With r2SCAN with HSE06 band edges, we obtain for an arsenic interstitial in zinc-blende GeSi a Franck–Condon shift for hole capture at charge -1 of 0.09 eV, an average phonon energy ⟨ħω⟩ for hole trapping at a defect of charge -1 of 39 meV and a lower-bound estimate of the Huang–Rhys parameter S for hole trapping in charge state -1 of 2.2.
Calculations on a nickel interstitial in Al₃YN₄ (Cm) with HSE06 (remark: further charges may be stable) yield a Franck–Condon shift for hole capture at charge 0 of 0.62 eV, an average phonon energy ⟨ħω⟩ for hole trapping at a defect of charge 0 of 72 meV, a lower-bound estimate of the Huang–Rhys parameter S for hole trapping in charge state 0 of 8.5 and a full width at half maximum of the emission band at 300 K for hole capture at charge 0 of 0.53 eV.